Calculated properties

Q: What does DFT-HSE06 give for Ag2Ga2SSe3 in C2 (-0.8% biaxial strain in the (001) plane)?
A: The lowest ω_opt(Γ) (< 0 if imaginary) is 30.20 1/cm.

Task: estimate the DFT-PBEsol result for K2NaLiZn2S4 in C222.
Answer: lowest ω_opt(Γ) (< 0 if imaginary) 65.28 1/cm, average high-frequency dielectric constant 4.593 and direction-averaged n(0) 2.143

Q: What does PET-OMat-S (machine-learned potential) give for trigonal CaScAu₂Pb₂ in P-3m1?
A: The lowest ω_opt(Γ) (< 0 if imaginary) is 42.57 1/cm.

Q: What does r2SCAN+D3(BJ) give for MgAcSiBr in R-3m?
A: The lowest ω_opt(Γ) (< 0 if imaginary) is 37.83 1/cm.

Q: What does DFT-PBEsol give for tetragonal Au₄Cu in I4/m?
A: The lowest ω_opt(Γ) (< 0 if imaginary) is 60.42 1/cm.

Task: estimate the optB88-vdW result for orthorhombic Ba₃CaTe₄ in Cmmm.
Answer: lowest ω_opt(Γ) (< 0 if imaginary) 40.97 1/cm

Q: What does DFT-PBEsol give for rhombohedral Sc₂Ru₃Pt in R-3m?
A: The lowest ω_opt(Γ) (< 0 if imaginary) is 74.37 1/cm.

Q: What does SevenNet-0 (machine-learned potential) give for cubic magnesium peroxide (-1.5% biaxial strain in the (001) plane)?
A: The lowest ω_opt(Γ) (< 0 if imaginary) is 163.1 1/cm.

Q: What does DFT-PBEsol give for orthorhombic InBiO₄ in Cmmm (+1.5% biaxial strain in the (001) plane)?
A: The lowest ω_opt(Γ) (< 0 if imaginary) is 73.12 1/cm.

Q: What does PBE0 give for cubic Ba₂CrSbO₆ in Fm-3m (+1.5% biaxial strain in the (111) plane)?
A: The lowest ω_opt(Γ) (< 0 if imaginary) is 122.7 1/cm.

Q: What does DFT (LDA) give for tetragonal TlNa₂AgO₂ in I4/mmm?
A: The lowest ω_opt(Γ) (< 0 if imaginary) is -40.13 1/cm.

Task: estimate the PBE0 result for trigonal LiFeO₆Cl in P312.
Answer: lowest ω_opt(Γ) (< 0 if imaginary) 178.1 1/cm

Q: What does PET-MAD-S 1.6 (machine-learned potential) give for monoclinic Cu₂Ga₂STe₃ in C2 (+1% biaxial strain in the (001) plane)?
A: The lowest ω_opt(Γ) (< 0 if imaginary) is 61.67 1/cm.

Task: estimate the DFT-PBEsol result for cubic ZrAgCu₄ in F-43m.
Answer: lowest ω_opt(Γ) (< 0 if imaginary) 116.1 1/cm

Q: What does DFT-PBEsol give for tetragonal V₂Pt₃ in I4/mmm?
A: The lowest ω_opt(Γ) (< 0 if imaginary) is 72.44 1/cm.

Q: What does DFT-r2SCAN give for orthorhombic ScZr₄Mg in Cmmm?
A: The lowest ω_opt(Γ) (< 0 if imaginary) is 65.32 1/cm.

Task: estimate the DFT-PBEsol result for orthorhombic NaSe₃ in Imm2.
Answer: lowest ω_opt(Γ) (< 0 if imaginary) 63.13 1/cm

Task: estimate the PET-OMAD-S+D3(BJ) (machine-learned potential) result for In7As2Sb5 in R3m.
Answer: lowest ω_opt(Γ) (< 0 if imaginary) 20.09 1/cm, orientation-averaged phonon thermal conductivity at room temperature 6.334 W/(m·K), 300 K lattice thermal conductivity (LTC) transverse to the c axis 6.539 W/(m·K), c-axis lattice thermal conductivity at room temperature 5.922 W/(m·K) and isotopically pure lattice thermal conductivity κ_pure at room temperature, averaged over x, y and z 6.355 W/(m·K)

Q: What does DFT-PBEsol give for wurtzite-derived Mg₂PN₃?
A: The lowest ω_opt(Γ) (< 0 if imaginary) is 229.9 1/cm, the orientation-averaged phonon thermal conductivity at room temperature is 25.31 W/(m·K) and the isotopically pure lattice thermal conductivity κ_pure at room temperature, averaged over x, y and z is 25.94 W/(m·K).

Task: estimate the PET-MAD-S 1.6 (machine-learned potential) result for Ba2Zn2BiSbF2 in P4mm.
Answer: lowest ω_opt(Γ) (< 0 if imaginary) 49.26 1/cm

Task: estimate the DFT-HSE06 result for trigonal GaAl₃N₂As₂ in P3m1 (on the lattice of GaAl3N2P2).
Answer: lowest ω_opt(Γ) (< 0 if imaginary) 45.62 1/cm

Q: What does DFT-HSE06 give for Mg4ZnCdS6 in C2/m?
A: The lowest ω_opt(Γ) (< 0 if imaginary) is 66.23 1/cm.

Q: What does GAM give for cubic Pd₂AgAs in Fm-3m?
A: The lowest ω_opt(Γ) (< 0 if imaginary) is 116.0 1/cm.

Task: estimate the PET-OMAD-S (machine-learned potential) result for hexagonal Sc₃Ru₂PdIn₃ in P-62m.
Answer: lowest ω_opt(Γ) (< 0 if imaginary) 71.44 1/cm

Task: estimate the MACE-MPA-0 (machine-learned potential) result for Ti2RuNiSb2 in I-42d.
Answer: lowest ω_opt(Γ) (< 0 if imaginary) 104.7 1/cm

Task: estimate the DFT-HSE06 result for hexagonal KInO₂ in P6₃/mmc (-1% biaxial strain in the (11-20) plane).
Answer: lowest ω_opt(Γ) (< 0 if imaginary) 54.22 1/cm

Q: What does DFT-r2SCAN give for monoclinic FeB₂O₄ in C2/c (remark: not the ground state)?
A: The lowest ω_opt(Γ) (< 0 if imaginary) is 193.6 1/cm.

Task: estimate the PET-OMAD-S (machine-learned potential) result for Mg2Hg5S7 in R3m.
Answer: lowest ω_opt(Γ) (< 0 if imaginary) 15.45 1/cm

Task: estimate the DFT-PBEsol result for tetragonal HfTiAu₂ in P4mm (-1.5% biaxial strain in the (001) plane).
Answer: lowest ω_opt(Γ) (< 0 if imaginary) 103.6 1/cm

Task: estimate the PET-MAD-S 1.6+D3(BJ) (machine-learned potential) result for tetragonal Rb₂CdF₂Cl₂ in I4/mmm (at 3 GPa).
Answer: lowest ω_opt(Γ) (< 0 if imaginary) 60.35 1/cm

Q: What does DFT-r2SCAN give for monoclinic Ga₃AlPN₃ in Pm (-1.6% uniaxial strain along [100])?
A: The lowest ω_opt(Γ) (< 0 if imaginary) is 99.01 1/cm.

Q: What does PET-OMat-S (machine-learned potential) give for tetragonal CaLu₂Ru in P4/mmm?
A: The lowest ω_opt(Γ) (< 0 if imaginary) is 60.44 1/cm.